* copper aluminum telluride CuAlTe2 (Pm): r2SCAN+D3(BJ)+SOC unit cell volume (Z = 1) 104.8 Å³
* InGaAl2Sb4 (P-4m2): r2SCAN meta-GGA unit cell volume 245.6 Å³, number of formula units Z 1, volume per atom 30.70 Å³